First-principles data

[r2SCAN+rVV10] Y2PdTe in No. 160: ε″ (interband, 0.5 eV) = 33, ε″ (interband, 0.75 eV) = 34, ε″ (interband, 1 eV) = 22, ε″ (interband, 1.25 eV) = 24, ε″ (interband, 1.5 eV) = 16, ε″ (interband, 2 eV) = 6.5
[r²SCAN] CeNiGe in P63/mmc: zz component of the Ni electric-field-gradient tensor in its principal axis system = 6.56 ×10²¹ V/m², quadrupole asymmetry parameter for nickel = 0.02, Ni quadrupolar coupling constant C_Q (absolute value) = 25.7 MHz, highest Ni NQR frequency = 12.8 MHz, zz component of the Ge electric-field-gradient tensor in its principal axis system = 2.08 ×10²¹ V/m², quadrupole asymmetry parameter for germanium = 0.07
[r²SCAN] HfTi2Ni2Pd2As4 in Pm: mean Bader effective charge Q_B of Hf = 1.75 e, mean Bader effective charge Q_B of Ti = 1.44 e, mean Bader effective charge Q_B of Ni = -0.13 e, mean Bader effective charge Q_B of Pd = -0.51 e, mean Bader effective charge Q_B of As = -0.83 e
[HSE06 + SOC] CaB2C2 in No. 140: intrinsic Seebeck coefficient at 600 K with DOS scattering = -360 μV K⁻¹, intrinsic Seebeck coefficient at 900 K with DOS scattering = -295 μV K⁻¹
[GGA-PBEsol] CaWS4 in I41/a: incompressibility = 42 GPa
[r²SCAN] BiFeCl4 in No. 12: net magnetic moment μ = 0.0 Bohr magnetons per atom
[HSE] RbAcW2O8 in C2/m: calculated direct band gap = 5.30 eV, calculated SOC-corrected band gap = 5.21 eV, calculated smallest direct gap including spin–orbit coupling (SOC) = 5.21 eV
[r²SCAN] Ho2Ni12P7 in No. 174: incompressibility = 188 GPa
[HSE] diaspore (AlO(OH)) in Pnma: calculated direct band gap = 7.63 eV
[r2SCAN+rVV10] GeTe in No. 63 (remark: elastically unstable): elastic tensor component C11 = 92.2 GPa, elastic tensor component C12 = 6.4 GPa, elastic tensor component C13 = 40.9 GPa, elastic tensor component C22 = 37.8 GPa, elastic tensor component C23 = 8.9 GPa, elastic tensor component C33 = 97.8 GPa
[r²SCAN] BaNi3Al2 in No. 191: ε″ (interband, 0.5 eV) = 52, ε″ (interband, 0.75 eV) = 52, ε″ (interband, 1 eV) = 46, ε″ (interband, 1.25 eV) = 25, ε″ (interband, 1.5 eV) = 21, ε″ (interband, 2 eV) = 8.5
[r²SCAN] Y6Pb3O2 in No. 139: ρ = 7.234 g/cm³, average nearest-neighbor distance = 2.581 Å, a-axis lattice constant = 4.657 Å, unit cell dimension c = 25.13 Å, Y-site bond distance averaged over the first neighbor shell = 2.361 Å